monoclinic BiSb7Te12 (C2/m), Sb self-interstitial by a hydrogen-like model (on r²SCAN+rVV10's band mass) (remark: a hydrogen-like estimate) → defect's donor level by HSE06, below the conduction-band bottom 0.00 eV
trigonal Cd2Sn2TeI6 (P-3m1), H in an interstitial position by the study of a defect in HSE06 (with r²SCAN+rVV10's lattice and size correction) → defect's donor level by HSE06, below the conduction-band bottom 1.17 eV, defect's acceptor level by HSE06, above the valence-band top 0.28 eV, defect's deepest level by HSE06, from the nearer band edge 0.28 eV, formation energy of interstitial H⁺ at the valence-band top, from H2 gas, by HSE06 1.70 eV
monoclinic SiTeS (P21/c), Rh in an interstitial position by the study of a defect in HSE06 (with r²SCAN+rVV10's lattice and size correction) → defect's donor level by HSE06, below the conduction-band bottom 1.91 eV, defect's acceptor level by HSE06, above the valence-band top 1.37 eV, defect's deepest level by HSE06, from the nearer band edge 1.34 eV
Cd3Zn2TeSe4 (Imm2), Mo on Cd's site by the study of a defect in HSE06 (with r²SCAN+rVV10's lattice and size correction) → defect's donor level by HSE06, below the conduction-band bottom 0.19 eV, defect's deepest level by HSE06, from the nearer band edge 0.19 eV
Na4NbAlAs4 (I222), interstitial H by the study of a defect in HSE06 (with r²SCAN's lattice and size correction) → defect's donor level by HSE06, below the conduction-band bottom 0.44 eV, defect's acceptor level by HSE06, above the valence-band top 0.75 eV, defect's deepest level by HSE06, from the nearer band edge 0.44 eV, formation energy of interstitial H⁺ at the valence-band top, from H2 gas, by HSE06 0.81 eV
MoSeCl (F-43m), interstitial H by the study of a defect in HSE06 (with r²SCAN+rVV10's lattice and size correction) → defect's donor level by HSE06, below the conduction-band bottom 0.75 eV, defect's acceptor level by HSE06, above the valence-band top 0.92 eV, defect's deepest level by HSE06, from the nearer band edge 0.75 eV, formation energy of interstitial H⁺ at the valence-band top, from H2 gas, by HSE06 1.36 eV
chalcopyrite-type ZnGeP2, substitutional Si on the P site by the study of a defect in HSE06 (with r²SCAN's lattice and size correction) → defect's donor level by HSE06, below the conduction-band bottom 1.90 eV, defect's acceptor level by HSE06, above the valence-band top 0.53 eV, defect's deepest level by HSE06, from the nearer band edge 0.53 eV
tetragonal B2AsP (I-42d), H in an interstitial position by the study of a defect in HSE06 (with r²SCAN's lattice and size correction) → defect's donor level by HSE06, below the conduction-band bottom 0.81 eV, defect's acceptor level by HSE06, above the valence-band top 1.05 eV, defect's deepest level by HSE06, from the nearer band edge 0.81 eV, formation energy of interstitial H⁺ at the valence-band top, from H2 gas, by HSE06 2.34 eV